According to r2SCAN, NaSr₆O₆(O₂) [P2₁/c, monoclinic] has a unit-cell volume of 979.2 Å³ and a number of formula units Z of 4. According to r2SCAN, In₂Ag₄BiSb [Amm2, orthorhombic] has a unit-cell volume of 726.2 Å³ and a number of formula units Z of 4. According to SevenNet-l3i5 (machine-learned potential), Mo2C [Pbcn] has a unit-cell volume (Z = 4) of 151.4 Å³. At the PET-MAD-S 1.6+D3(BJ) (machine-learned potential) level, Hf2S3Se [C2/m] shows a unit-cell volume of 565.4 Å³ and a number of atoms in the cell of 24. At the PBE+D3(BJ) level, CdI2-type PtSe₂ shows a unit-cell volume of 59.35 Å³ and a number of atoms in the cell of 3. According to PBE, Pd [Fm-3m, cubic] has a unit-cell volume (4 atoms) of 61.30 Å³ and a volume per atom of 15.33 Å³. According to r²SCAN+rVV10, NaPa₂Cl₁₁ [Ibam, orthorhombic] has a unit-cell volume of 1943 Å³, a number of formula units Z of 4 and a volume per atom of 34.70 Å³. At the r2SCAN level, Cd3MgSe4 [R-3m] shows a unit-cell volume (hexagonal axes, 24 atoms) of 537.5 Å³. At the PBEsol level, Cd₈S₃Te₅ [P3m1, trigonal] shows a unit-cell volume of 488.2 Å³, a number of formula units Z of 1 and a volume per atom of 30.51 Å³. According to r²SCAN+D3(BJ)-ATM, Sc₃InN₄ [P4/mmm, tetragonal] has a unit-cell volume of 93.02 Å³, a number of formula units Z of 1 and a volume per atom of 11.63 Å³. According to r2SCAN, BaCu₁₁ [I4₁/amd, tetragonal] has a unit-cell volume (48 atoms) of 680.2 Å³. At the MACE-MPA-0 (machine-learned potential) level, PdAu₂Sn₄ [C2/m, monoclinic] shows a unit-cell volume of 334.3 Å³ and a number of atoms in the cell of 14.